DFT results

Q: What does r2SCAN give for La4Ni2Cu5 [P2/m]?
A: The E_above_hull is 70 meV per atom, the cohesion energy is 4.19 eV atom⁻¹, the DOS at the Fermi level is 0.68 per eV per atom, the unrenormalized Sommerfeld coefficient γ<sub>0</sub> is 17.7 mJ/(mol K²) and the calculated density is 7.09 g cm⁻³.

Task: estimate the r2SCAN result for Li<sub>2</sub>TaO<sub>3</sub> [No. 71].
Answer: E_above_hull 100 meV per atom, cohesion energy 5.84 eV atom⁻¹, DOS at the Fermi level 0.18 per eV per atom, unrenormalized Sommerfeld coefficient γ<sub>0</sub> 2.58 mJ/(mol K²), calculated density 7.38 g cm⁻³ and formation energy per atom including spin-orbit coupling -2.567 eV atom⁻¹